DFT results

According to DFT-r2SCAN, Sc6NiPt5 [Cmmm] has a formation energy from the elements of -1.17 eV/atom.
At the DFT-r2SCAN level, Sr4ZnGa3 [Pmm2] shows a modulus of rigidity (G) of 15.6 GPa, a tensile modulus of 40.0 GPa, a Poisson's ratio ν of 0.28, a crystallographic density Dx of 4.16 g/cc, a bulk modulus of 29.2 GPa and a universal anisotropy index A^U of 1.4.
According to SevenNet-l3i5 (machine-learned potential), PbRhCl6 [R-3m] (on the lattice of BaRhCl6) has a lowest zone-center optical phonon frequency (negative if imaginary) of -64.50 1/cm.
According to DFT-r2SCAN, ordered Ba0.2Sr0.8O [C2/m] has a crystallographic density Dx of 5.24 g/cc, an energy relative to the most stable decomposition products of 17 meV/atom and an atomization energy per atom of 5.25 eV/atom.
At the optB88-vdW level, SiTe [Cmc2_1] shows a cell volume per atom of 29.6 Å³/atom.
At the r2SCAN+U level, Y2MnO4(AsO4) [I-4m2] (at 300 K) shows a frequency at 50% cumulative lattice thermal conductivity for 100 nm grains of 94 1/cm and a frequency at 90% cumulative lattice thermal conductivity for 100 nm grains of 208 1/cm.
According to DFT-r2SCAN, Y2TiMoO8 [I-4] has a static dielectric constant κ of 17.1.
According to DFT-r2SCAN, Gd2TiO5 [P21/c] (at 300 K) has a phonon frequency below which 50% of the heat is carried of 41 1/cm and a phonon frequency below which 90% of the heat is carried of 147 1/cm.